Simulation summary

Within PBEsol, CuSb2U (#129) is found to have a volume of the conventional unit cell (8 atoms) of 171.5 Å³.
LiS5Sr2U (#36) was studied in r2SCAN, where its unit cell volume equals 881.3 Å³ and its number of formula units Z equals 4.
Within PBEsol, As2Bi3Ga6In2Sb3 (#5) is found to have a unit cell volume (Z = 2) of 945.3 Å³.
Within PBEsol, Cr3Fe2Se8 (#160) is found to have a unit cell volume (hexagonal axes, 39 atoms) of 765.6 Å³ and a volume per atom of 19.63 Å³.
Within r2SCAN, In5Se (#123) is found to have a unit cell volume (Z = 1) of 157.4 Å³ and a volume per atom of 26.23 Å³.
Within r2SCAN+U, orthorhombic lead manganese tungstate (#62) is found to have a volume of the unit cell (40 atoms) of 551.6 Å³.
Within PBE, HgLiSn (#194) is found to have a unit-cell volume (6 atoms) of 140.4 Å³ and a volume per atom of 23.39 Å³.
silver nickelate (#115) was studied in PET-OMat-S (machine-learned potential), where its unit cell volume (8 atoms) equals 101.7 Å³.
ordered La2Se1.5S1.5 (#26) was studied in r2SCAN, where its conventional cell volume (20 atoms) equals 538.0 Å³.
AgCuGa2O4 (#187) was studied in HSE06, where its volume of the conventional unit cell equals 92.08 Å³ and its number of atoms in the cell equals 8.
Within optB88-vdW, GeLa2Ru (#38) is found to have a unit cell volume (Z = 2) of 201.5 Å³ and a volume per atom of 25.19 Å³.
Within PBEsol, Nb5P4Pd4 (#87) is found to have a conventional cell volume of 381.9 Å³, a number of formula units Z of 2 and a volume per atom of 14.69 Å³.
AsF5KORb (#44) was studied in LDA, where its unit cell volume (Z = 2) equals 272.1 Å³.
Within r2SCAN, AlBa2O6Pa (#225) is found to have a volume of the unit cell (Z = 4) of 566.4 Å³.
Within PET-MAD-S 1.6 (machine-learned potential), HfZr7Si4 (Amm2) is found to have a unit-cell volume of 466.8 Å³ and a number of formula units Z of 2.
MgCu2-type Al2Sr (#227) was studied in r2SCAN, where its unit cell volume (Z = 8) equals 563.5 Å³.
Within r2SCAN, NiAs-type molybdenum mononitride is found to have a cell volume V of 39.84 Å³, a number of atoms in the cell of 4 and a volume per atom of 9.960 Å³.
Within PBEsol, CoIrZn6 (#25) is found to have a unit cell volume (8 atoms) of 103.5 Å³ and a volume per atom of 12.94 Å³.
Within HSE06, high-temperature barium metasilicate is found to have a cell volume (20 atoms) of 323.6 Å³.
Within r2SCAN+U, iron(II) titanate (#33) is found to have a conventional cell volume (20 atoms) of 204.6 Å³.
Within MACE-MPA-0 (machine-learned potential), Nb2VMn3 (P4/mmm) is found to have a conventional cell volume (Z = 1) of 82.02 Å³.
Al3CuGaInO8 (#160) was studied in PBEsol, where its unit cell volume (hexagonal axes, Z = 3) equals 426.6 Å³.
Within PBEsol, LuRu2Ti (#225) is found to have a cell volume (16 atoms) of 253.5 Å³ and a volume per atom of 15.84 Å³.
CoDyGa3 (#221) was studied in PBE, where its cell volume equals 252.3 Å³ and its number of atoms in the cell equals 15.